Computed values

1. Tb2CoGeO6 in P21/c: r2SCAN+rVV10 conventional cell volume 220.4 Å³, number of atoms in the cell 20
2. VLi<sub>3</sub>O<sub>4</sub> in Pmn2<sub>1</sub>, no. 31: PBEsol unit-cell volume 167.7 Å³, number of formula units Z 2
3. MnNb<sub>4</sub> in I4/m, no. 87: BEEF-vdW conventional cell volume (Z = 2) 167.3 Å³, volume per atom 16.73 Å³
4. Cu<sub>2</sub>Co in P-62m, no. 189: PBEsol volume of the conventional unit cell 100.4 Å³, number of atoms in the cell 9, volume per atom 11.16 Å³
5. ZnGdCsO<sub>3</sub> in Cmcm, no. 63: r2SCAN unit cell volume (24 atoms) 445.7 Å³, volume per atom 18.57 Å³
6. Cd<sub>8</sub>Ag<sub>5</sub>Pd<sub>3</sub> in Pm-3m, no. 221: r2SCAN unit cell volume 287.8 Å³, number of formula units Z 1, volume per atom 17.99 Å³
7. Ru<sub>2</sub>NbTi in Fm-3m, no. 225: PBE volume of the conventional unit cell 244.7 Å³, number of formula units Z 4
8. MnMg<sub>4</sub>Se<sub>5</sub> in C2/m, no. 12: r2SCAN cell volume (Z = 2) 408.6 Å³
9. Cu3FeO3 in Pca21: r2SCAN+U volume of the unit cell 382.5 Å³, number of atoms in the cell 28
10. AlCa<sub>2</sub>F<sub>8</sub> in C2/m, no. 12: r2SCAN cell volume V (22 atoms) 277.6 Å³
11. A15 V3Sn in Pm-3n: PBE unit-cell volume (8 atoms) 122.3 Å³
12. PdSe<sub>6</sub>I<sub>2</sub> in P-1, no. 2: r2SCAN+D3(BJ)-ATM unit-cell volume (9 atoms) 262.5 Å³
13. Ag2B4O7 in P-6: r2SCAN+rVV10 cell volume V (13 atoms) 127.7 Å³
14. SiO2 in C2/m: PBEsol unit-cell volume 148.4 Å³, number of formula units Z 6
15. MgNaSb in P4/nmm, no. 129: LDA volume of the unit cell 157.5 Å³, number of formula units Z 2
16. BaPdRhGe2 in C2: MACE-MPA-0 (machine-learned potential) unit cell volume 674.0 Å³, number of formula units Z 6, volume per atom 22.47 Å³
17. Nb<sub>6</sub>TaZr in Amm2, no. 38: OFR2 cell volume V 291.2 Å³, number of formula units Z 2
18. α-PbO2-type SnO<sub>2</sub> in Pbcn, no. 60: PBEsol cell volume V 143.6 Å³, number of atoms in the cell 12
19. InAl<sub>3</sub>Ga<sub>4</sub>As<sub>6</sub>Sb<sub>2</sub> in Cm, no. 8: PET-OMAD-S (machine-learned potential) cell volume (32 atoms) 797.1 Å³, volume per atom 24.91 Å³
20. ZnGaAsS in R3m: BEEF-vdW cell volume V (hexagonal axes, Z = 3) 269.1 Å³
21. Zn<sub>2</sub>MnSrBaAs<sub>2</sub>O<sub>2</sub> in I4mm, no. 107: MACE-MPA-0 (machine-learned potential) unit cell volume 340.1 Å³, number of formula units Z 2
22. MgSiN<sub>2</sub> in R3m, no. 160: LDA unit-cell volume (hexagonal axes, Z = 3) 126.6 Å³
23. ZnTe in P6<sub>3</sub>/mmc, no. 194: PBEsol+D3 cell volume V (4 atoms) 88.67 Å³, volume per atom 22.17 Å³
24. AgSe<sub>2</sub>O<sub>5</sub> in C2/c, no. 15: vdW-DF2 conventional cell volume 536.6 Å³, number of atoms in the cell 32
25. SnMn<sub>3</sub> in Fm-3m, no. 225: rVV10 (remark: not the ground state; doubtful) unit cell volume (16 atoms) 221.7 Å³
26. C<sub>16</sub>H<sub>28</sub>MnN<sub>10</sub>O<sub>10</sub> in P-1, no. 2: r2SCAN+rVV10 cell volume V 584.4 Å³, number of formula units Z 1
27. W: LDA volume of the conventional unit cell 30.80 Å³, number of atoms in the cell 2
28. TiCs<sub>2</sub>I<sub>6</sub> in Fm-3m, no. 225: PBEsol unit cell volume 1457 Å³, number of atoms in the cell 36, volume per atom 40.47 Å³
29. MnP-type NiSi: optB86b-vdW conventional cell volume (Z = 4) 96.75 Å³
30. c-Zr3N4 in I-43d: optB86b-vdW cell volume (28 atoms) 306.9 Å³
31. CoZr<sub>2</sub>Si<sub>2</sub> in C2/m, no. 12: r2SCAN unit cell volume (Z = 4) 319.8 Å³
32. C14 Laves phase Ru<sub>2</sub>Lu: r2SCAN conventional cell volume 203.9 Å³, number of formula units Z 4, volume per atom 16.99 Å³